Computed values

crystal; space group; system; method; margin for making hydrogen at pH 7 by HSE06 [eV]; margin for making oxygen at pH 7 by HSE06 [eV]; limiting margin for splitting neutral water by HSE06 [eV]
Pb3Ti2O7(1 0 0) slab; Cmc21, No. 36; atoms: as cut, against: water; band alignment (HSE06, as a correction to r²SCAN+rVV10); 2.29; -0.09; -0.09